1. trigonal Pb-Au-Zn-Ga compound PbAu₂ZnGa (P3m1, #156): PET-MAD-S 1.6 (machine-learned potential) (remark: doubtful: it relaxed to a cell whose proportions differ from the given one's by over 8%) unit-cell volume (Z = 1) 109.6 Å³, volume per atom 21.92 Å³
2. orthorhombic lead tin oxide (PbSnO₃) (Amm2, #38): GGA-PBE cell volume V 143.7 Å³, number of atoms in the cell 10, volume per atom 14.37 Å³
3. orthorhombic Y₂Sc₄InGaN₈ (Fmm2, #42): PET-OMat-S (machine-learned potential) unit-cell volume 797.7 Å³, number of formula units Z 4
4. orthorhombic Nb-Pt-Ni compound Nb₂PtNi (Cmmm, #65): vdW-DF2 cell volume (8 atoms) 132.6 Å³
5. monoclinic palladium platinum sulfide (PdPtS₂) (C2/m, #12): PBE+D3(BJ) cell volume 273.3 Å³, number of formula units Z 4, volume per atom 17.08 Å³
6. TbAuSi (P63mc): r²SCAN unit cell volume 124.0 Å³, number of atoms in the cell 6, volume per atom 20.67 Å³
7. Ta8Nb3 (C2/m): CHGNet 0.3.0 (machine-learned potential) cell volume V (Z = 2) 405.0 Å³
8. Ag2ZnSiS4 (I-4): r2SCAN+D3(BJ)-ATM cell volume (Z = 2) 328.1 Å³, volume per atom 20.50 Å³
9. orthorhombic strontium calcium magnesium phosphide (SrCaMgP₂) (Cmc2₁, #36): r²SCAN conventional cell volume (20 atoms) 498.4 Å³
10. Ruddlesden–Popper SrGd₂Fe₂O₇ (P4₂/mnm, #136): r2SCAN+U volume of the unit cell (Z = 4) 601.0 Å³
11. cubic barium strontium iron sulfide (BaSrFe₂S₆) (Fm3̄m, #225): HSE (remark: doubtful) volume of the unit cell 850.4 Å³, number of formula units Z 4
12. orthorhombic Mn-Pd-Au-Ni compound MnPd₃Au₂Ni₆ (Pmm2, #25): GGA-PBEsol cell volume 155.1 Å³, number of atoms in the cell 12, volume per atom 12.92 Å³
13. pyr-FeF₃: r²SCAN volume of the unit cell 1105 Å³, number of formula units Z 16
14. γ-MnSe: r2SCAN+rVV10 cell volume V 98.52 Å³, number of formula units Z 2
15. orthorhombic Ta-Ag-In-Sn compound TaAgInSn (Pmmm, #47): GGA-PBEsol conventional cell volume 77.01 Å³, number of atoms in the cell 4
16. tetragonal lanthanum gallium germanide (LaGaGe) (I4₁md, #109): r2SCAN+SOC unit cell volume (Z = 4) 280.9 Å³
17. triclinic As₄SeO₇ (P1̄, #2): rev-vdW-DF2 unit cell volume (Z = 2) 407.2 Å³, volume per atom 16.97 Å³
18. Cu3Au-type Pd₃Pb: GGA-PBE unit-cell volume (4 atoms) 69.48 Å³
19. cubic platinum silicide (PtSi) (P2₁3, #198): SevenNet-l3i5 (machine-learned potential) unit cell volume 118.3 Å³, number of atoms in the cell 8
20. rhombohedral rubidium thallium bromide (Rb₃TlBr₆) (R3̄c, #167): r2SCAN+rVV10 volume of the unit cell (hexagonal axes) 2078 Å³, number of formula units Z 6
21. tetragonal Cr-Co compound CrCo (P4/mmm, #123): DFT-LDA cell volume 20.34 Å³, number of formula units Z 1
22. hexagonal Y-Ru-Zn compound YRuZn (P6̄m2, #187): r2SCAN+SOC unit cell volume 57.38 Å³, number of atoms in the cell 3
23. trigonal Co-Ni-Sn compound CoNiSn₂ (P3̄m1, #164): HSE03+SOC unit cell volume 66.92 Å³, number of atoms in the cell 4, volume per atom 16.73 Å³
24. orthorhombic Mg₂ZnCdSn₂O₈ (Imm2, #44): HSE unit cell volume 338.6 Å³, number of formula units Z 2
25. orthorhombic strontium indium phosphide (Sr₃In₂P₄) (Pnnm, #58): r²SCAN unit cell volume 487.4 Å³, number of formula units Z 2
26. cubic calcium fluoride (CaF₂) (Fm3̄m, #225): WC volume of the unit cell (Z = 4) 159.5 Å³, volume per atom 13.29 Å³
27. LaCu2InO4 (C2/m): SevenNet-0 (machine-learned potential) unit cell volume 260.9 Å³, number of formula units Z 2
28. hexagonal Li-Au-In compound LiAu₆In (P6̄m2, #187): r²SCAN cell volume V (8 atoms) 139.7 Å³
29. CsGaCl4 (Pmn21): optB86b-vdW unit-cell volume (Z = 2) 399.8 Å³
30. orthorhombic BeCN₂ (Cmc2₁, #36): r²SCAN volume of the unit cell 120.6 Å³, number of atoms in the cell 16
31. orthorhombic In₃Al₂P₃As₂ (Imm2, #44): MACE-MPA-0 (machine-learned potential) volume of the unit cell 503.5 Å³, number of formula units Z 2
32. hexagonal NaLaNiCuAs₂ (P6̄m2, #187): PET-OMat-S (machine-learned potential) cell volume V 246.9 Å³, number of atoms in the cell 12